DFT results

| Compound | Symmetry | Method | Result |
|---|---|---|---|
| Ba1 Ca3 Cu2 Pt6 | R3m | DFT-PBEsol | cell volume V (hexagonal axes) 658.5 Å³; number of atoms in the cell 36 |
| Mn2NiAgSb2 | R3m | PET-OMat-S (machine-learned potential) | cell volume V (hexagonal axes, Z = 3) 355.8 Å³ |